1. cubic ordered Sr$_{0.25}$Ca$_{0.75}$O [Pm$\bar{3}$m, no. 221], Li replacing Ca: r2SCAN with HSE06 band edges (remark: further charges may be stable) number of unpaired spins in charge state 0 1, number of unpaired spins in charge state -1 0.00
2. orthorhombic SrCa$_2$Te$_3$ [Immm, no. 71], Ni replacing Ca: r2SCAN+rVV10 with HSE06 band edges number of unpaired spins in charge state +1 1, number of unpaired spins in charge state 0 2, number of unpaired spins in charge state -1 1, number of unpaired spins in charge state -2 0.00